Computed values

Sr2Ca3Rh2 intermetallic [C2/m]
functional: r2SCAN
formation energy per atom: -0.24 eV atom⁻¹